Simulation summary

Formula & Space group & Method & Cs 5p PDOS per atom integrated over occupied states & Cs 5p-band center vs. VBM (occupied states) [eV] & Ac 6d PDOS per atom integrated over occupied states & Ac 6d-band center vs. VBM (occupied states) [eV] & Ac 5f PDOS per atom integrated over occupied states & Ac 5f-band center vs. VBM (occupied states) [eV] \\
\hline
AcCsPo₂ & R-3m & r2SCAN+rVV10 & 6.0 & -8.40 & 1.8 & -1.97 & 0.4 & -1.78 \\